Calculated properties

r2SCAN meta-GGA gives Sn₄Al₂La₃ in #12 an aluminum electric field gradient (Vzz) of -0.31 ×10²¹ V/m², a ηQ(Al) of 0.77, an absolute value of eQV_zz/h at the aluminum nucleus of 1.09 MHz and a highest ν_NQR(Al) of 0.299 MHz.
r2SCAN meta-GGA gives SrNb2O6 in Pbam an absolute value of eQV_zz/h at the niobium nucleus of 51.4 MHz and a highest ν_NQR(Nb) of 8.50 MHz.